DFT results

At the PBE level, TaNb4Si2B (space group Fmmm) shows a magnetic moment of 0.00 μB per formula unit.

At the PBE0 level, columbite-type MgNb$_{2}$O$_{6}$ shows a total spin moment of 0.00 μB per formula unit.

At the PBEsol level, HfCo5 (space group F-43m) shows a net magnetic moment of 6.53 μB/formula unit.

According to r²SCAN, CrSb2 (space group Pnnm) (remark: in its own antiferromagnetic order) has a total spin moment per formula unit of 0.00 μB.

At the r2SCAN+D4 level, BiBr$_{2}$F (space group Immm, #71) shows a net moment of 0.00 μB/formula unit.

According to PBEsol, PdNi$_{5}$ (space group C2/m, #12) (remark: another spin order may be lower) has a net moment m per formula unit of 3.55 Bohr magnetons.

According to HSE06+D3, rock-salt CaTe has a total magnetization of 0.00 μB per formula unit.

According to r2SCAN+rVV10, Y$_{5}$TeSe$_{4}$ (space group R-3m, #166) has a magnetic moment per formula unit of 0.00 μB.

According to r²SCAN, Ca2Pd3Zn14 (space group R-3m) has a magnetic moment per formula unit of 0.00 μB.

According to PBE+U, yavapaiite (KFeS$_{2}$O$_{8}$) has a net moment of 0.00 μB/formula unit.

According to r2SCAN+U, CeNiUO$_{6}$ (space group P-31c, #163) has a net magnetic moment of 2.00 μB per formula unit.

According to HSE06, GdPd$_{2}$In (space group Fm-3m, #225) (remark: other calculations of this phase find no net moment) has a net magnetic moment of 7.26 μB/formula unit.

According to r²SCAN, CuMnTeO$_{6}$ (space group P4$_{2}$nm, #102) has a total spin moment per formula unit of 2.00 μB.

According to r2SCAN+rVV10, NaAg$_{3}$Ge$_{4}$Si$_{3}$S$_{12}$ (space group R3c, #161) has a total spin moment of 0.00 μB per formula unit.

According to HSE06, Ta$_{3}$FePt (space group Cmme, #67) (remark: another spin order may be lower) has a total magnetization of 2.48 μB per formula unit.

According to r²SCAN, HgCoGeS$_{4}$ (space group I-42m, #121) has a total magnetic moment per formula unit of 0.00 μB.

According to r²SCAN, catangasite (Ca$_{3}$Ga$_{3}$TaSi$_{2}$O$_{14}$) has a magnetic moment of 0.00 μB/formula unit.

According to r2SCAN+U, Li3CoO4 (space group Pmn21) has a total magnetization of 0.00 μB per formula unit.

At the LDA level, W$_{2}$VO$_{6}$ (space group P4$_{2}$/mnm, #136) (remark: other calculations of this phase find no net moment) shows a magnetic moment of 1.73 μB/formula unit.

According to r²SCAN, FePSe (space group P21/c) has a total spin moment per formula unit of 0.00 μB.

According to PBEsol, monoclinic CuF2 (space group P21/c) (remark: in its own antiferromagnetic order) has a total magnetic moment of 0.00 μB per formula unit.

At the r2SCAN+rVV10 level, HfOCl$_{2}$ (space group P2$_{1}$/m, #11) shows a net magnetic moment of 0.00 μB/formula unit.

According to r2SCAN+rVV10, Li$_{4}$AgI$_{5}$ (space group I-4, #82) has a total magnetic moment of 0.00 μB per formula unit.

According to rMS-RPBEl, Mg4Co (space group C2/c) (remark: another spin order may be lower) has a net moment m per formula unit of 1.18 Bohr magnetons.